{"compound": "LiRhS2", "space_group": "P-3m1", "system": "at 600 K", "method": "DFT-r2SCAN", "median v_g (heat carriers, lowest-κ direction) [km s⁻¹]": 1.6, "median τ of heat-carrying phonons along the direction of lowest κ [ps]": 3.2}
{"compound": "Y2CBr2", "space_group": "R-3m", "system": "at 300 K", "method": "r2SCAN+rVV10", "median v_g (heat carriers, lowest-κ direction) [km s⁻¹]": 1.6, "median τ of heat-carrying phonons along the direction of lowest κ [ps]": 54}
{"compound": "Ca2MnAlSe5", "space_group": "Cmc2_1, No. 36", "system": "at 300 K", "method": "DFT-r2SCAN", "median v_g (heat carriers, highest-κ direction) [km s⁻¹]": 1.3, "median lifetime of the phonons responsible for heat conduction along the easiest heat-flow direction [ps]": 2.6}
{"compound": "Cs3GdSb2O6", "space_group": "P-3m1, No. 164", "system": "at 300 K", "method": "DFT-r2SCAN", "median v_g (heat carriers, lowest-κ direction) [km s⁻¹]": 1.2, "median τ of heat-carrying phonons along the direction of lowest κ [ps]": 17}
{"compound": "CuMgO2", "space_group": "I4_1/amd, No. 141", "system": "at 300 K", "method": "DFT-r2SCAN", "median v_g (heat carriers, lowest-κ direction) [km s⁻¹]": 3.1, "median τ of heat-carrying phonons along the direction of lowest κ [ps]": 110}
{"compound": "Nd4Cu2O7", "space_group": "C2/m", "system": "at 300 K", "method": "DFT-r2SCAN", "median v_g (heat carriers, highest-κ direction) [km s⁻¹]": 2.3, "median lifetime of the phonons responsible for heat conduction along the easiest heat-flow direction [ps]": 2.3}
{"compound": "Rb2CrF5", "space_group": "Pnma, No. 62", "system": "at 300 K", "method": "r2SCAN+U", "median v_g (heat carriers, lowest-κ direction) [km s⁻¹]": 1.6, "median τ of heat-carrying phonons along the direction of lowest κ [ps]": 4.7}
{"compound": "hafnium digermanide", "space_group": "Cmcm, No. 63", "system": "at 300 K", "method": "DFT-r2SCAN", "median v_g (heat carriers, lowest-κ direction) [km s⁻¹]": 1.9, "median τ of heat-carrying phonons along the direction of lowest κ [ps]": 32}
{"compound": "BaSb2B2O7", "space_group": "R32", "system": "at 300 K", "method": "DFT-r2SCAN", "κ-weighted median phonon speed [km s⁻¹]": 2.2}
{"compound": "K2BaTa2O7", "space_group": "I4/mmm, No. 139", "system": "at 600 K", "method": "DFT-r2SCAN", "median v_g (heat carriers, highest-κ direction) [km s⁻¹]": 2.3, "median lifetime of the phonons responsible for heat conduction along the easiest heat-flow direction [ps]": 1.9}
{"compound": "RbFe2S3", "space_group": "Cmcm, No. 63", "system": "at 300 K", "method": "DFT-r2SCAN", "median v_g (heat carriers, highest-κ direction) [km s⁻¹]": 2.2, "median lifetime of the phonons responsible for heat conduction along the easiest heat-flow direction [ps]": 3.3}
{"compound": "Sr2ZnBiAs", "space_group": "Cmc2_1, No. 36", "system": "at 600 K", "method": "r2SCAN+rVV10", "median v_g (heat carriers, lowest-κ direction) [km s⁻¹]": 1.5, "median τ of heat-carrying phonons along the direction of lowest κ [ps]": 10}